{"compound": "Cu2Mn3Se4", "space_group": "P-43m, No. 215", "method": "r²SCAN", "net magnetization μ₀M with unconstrained spin directions [T]": 0.00, "net moment per magnetic atom from an unconstrained noncollinear calculation [Bohr magnetons]": 0.00}